When CdHgS₂ [P3m1] is calculated with r2SCAN with spin–orbit coupling (remark: The undoped crystal's own electrons and holes change the coefficient by 10 μV/K or more up to 10¹⁸ per cm³ at 600 K and up to 10¹⁹ at 900 K, and the second set's often at heavier doping and lower temperature too. Those values, of which some even have their sign reversed, hang on the gap, and on giving electrons and holes the same relaxation time. r2SCAN usually makes a gap too narrow. HSE06 gives these bands a gap of 1.17 eV), the undoped conductivity over relaxation time (a, 600 K) is 0.019 ×10¹⁸ per Ω m s, the undoped conductivity over relaxation time (a, 900 K) is 0.21 ×10¹⁸ per Ω m s, the undoped conductivity over relaxation time (c, 600 K) is 0.016 ×10¹⁸ per Ω m s and the undoped conductivity over relaxation time (c, 900 K) is 0.18 ×10¹⁸ per Ω m s.
When p-type carriers in B₂CS [I4̄2d] is calculated with r2SCAN with spin–orbit coupling, the Seebeck coefficient at 900 K (doping 1e+18 per cm³) is 633 μV/K, the Seebeck coefficient at 900 K (doping 1e+19 per cm³) is 436 μV/K, the Seebeck coefficient at 900 K (doping 1e+20 per cm³) is 246 μV/K and the Seebeck coefficient at 900 K (doping 1e+21 per cm³) is 104 μV/K.
We ran r2SCAN on Cu₃CoY₄ [P4/mmm] and found that its shear modulus is 38.1 GPa, its Young's modulus is 97.4 GPa, its Poisson ratio is 0.28, its density is 6.13 g/cm³, its hydrostatic bulk modulus is 73.5 GPa and its universal anisotropy index is 0.00.
We ran r2SCAN on Ba₇RhB₆O₁₈ [R3̄] and found that its energy above hull is 0.0 meV/atom, its cohesive energy is 6.18 eV/atom and its density is 5.01 g/cm³.
We ran r2SCAN+rVV10 on C14H15NO2S [P-1] and found that its quadrupole coupling size (S) is 5.46 MHz and its highest NQR line (S) is 2.80 MHz.
We ran r2SCAN on ScTi2Pt2In3 [Amm2] and found that its field gradient Vzz (Sc) is 3.85 ×10²¹ V/m², its field gradient's asymmetry (Sc) is 0.57, its quadrupole coupling size (Sc) is 20.5 MHz, its highest NQR line (Sc) is 4.24 MHz, its field gradient Vzz (Ti) is 3.05 ×10²¹ V/m² and its field gradient's asymmetry (Ti) is 0.32.
When Hf₄ZnC₂Bi [P6̄m2] is calculated with r2SCAN, the field gradient Vzz (Bi) is -50.2 ×10²¹ V/m², the field gradient's asymmetry (Bi) is 0.00, the quadrupole coupling size (Bi) is 512 MHz and the highest NQR line (Bi) is 85.3 MHz.
We ran r2SCAN on Zn₃PdLa₂ [Pmm2] and found that its absorption of a small sphere in water (400 to 700 nm) is 28 μm²/μm³ and its absorption of a small sphere in water (700 to 1350 nm) is 4.3 μm²/μm³.
We ran HSE06 on BaB₂TeO₆ [R3̄] and found that its calculated band gap is 3.8 eV.
When a neutral Al vacancy (next to 6 Al, 4 Ni and 4 Pt) in RuPtNi2Al4 [P4mm] (32-atom cell, from the pure elements) is calculated with r2SCAN, the defect formation energy is 1.9 eV.
We ran r2SCAN+rVV10 on MgBa₂SbAs [Cmc2₁] and found that its field gradient Vzz (Mg) is 0.80 ×10²¹ V/m², its field gradient's asymmetry (Mg) is 0.54, its quadrupole coupling size (Mg) is 3.87 MHz, its highest NQR line (Mg) is 1.10 MHz, its field gradient Vzz (Sb) is -8.72 ×10²¹ V/m² and its field gradient's asymmetry (Sb) is 0.14.
When YSc2ZrSb2 [I4mm] is calculated with r2SCAN, the colour CIELAB (L*) is 69, the colour CIELAB (a*) is 4, the colour CIELAB (b*) is -1 and the colour CIELAB (C*) is 4.